Compound & Symmetry & Theory & Remark & Result \\
\hline
Ni3Ga & Pm-3m & LDA & - & cell volume (Z = 1) 42.72 Å³ \\
monoclinic GaAl$_{4}$Sb$_{5}$ (gallium aluminum antimonide) & Cm, no. 8 & OFR2 & - & cell volume (20 atoms) 578.7 Å³; volume per atom 28.93 Å³ \\
triclinic AuGaSe$_{2}$ (gold gallium selenide) & P1, no. 1 & rVV10 & - & cell volume (Z = 1) 101.7 Å³ \\
SiC & P63/mmc & revTPSS & - & cell volume (Z = 2) 33.26 Å³ \\
orthorhombic zinc silicon diphosphide & Pna2$_{1}$, no. 33 & vdW-DF2 & - & cell volume 329.0 Å³; number of formula units Z 4; volume per atom 20.56 Å³ \\
zincblende zinc monoselenide & - & PBE & - & cell volume (8 atoms) 188.2 Å³ \\
orthorhombic Na$_{2}$Te$_{3}$ (sodium telluride) & Cmce, no. 64 & PBEsol & - & cell volume (20 atoms) 605.1 Å³ \\
rhombohedral Sc$_{3}$Se$_{2}$SF$_{3}$ & R32, no. 155 & optPBE-vdW & - & cell volume (hexagonal axes, 27 atoms) 423.4 Å³; volume per atom 15.68 Å³ \\
cubic Mn$_{3}$ZnC (manganese zinc carbide) & Pm$\bar{3}$m, no. 221 & r2SCAN & - & cell volume (Z = 1) 62.42 Å³ \\
trigonal NiAgSn$_{6}$ intermetallic & P$\bar{3}$, no. 147 & r2SCAN & - & cell volume (24 atoms) 578.0 Å³; volume per atom 24.08 Å³ \\
trigonal SnSiO$_{4}$ & P$\bar{3}$m1, no. 164 & PBE & doubtful & cell volume 269.4 Å³; number of formula units Z 2 \\
orthorhombic Cs$_{2}$RbTiBr$_{6}$ (cesium rubidium titanium bromide) & Pmmn, no. 59 & r2SCAN+U+rVV10 & - & cell volume (20 atoms) 771.6 Å³ \\
trigonal W$_{2}$TiCuAl$_{8}$ intermetallic & P312, no. 149 & LDA & - & cell volume 176.6 Å³; number of formula units Z 1 \\
Fe4RhIr3 & Pmmm & r2SCAN & - & cell volume (8 atoms) 106.6 Å³; volume per atom 13.33 Å³ \\
rhombohedral WMoS$_{2}$Se$_{2}$ & R3m, no. 160 & rev-vdW-DF2 & - & cell volume (hexagonal axes, 18 atoms) 344.3 Å³ \\
hexagonal Ba$_{5}$PbSr$_{2}$Ta$_{4}$O$_{18}$ & P$\bar{6}$, no. 174 & r2SCAN & - & cell volume 492.8 Å³; number of formula units Z 1 \\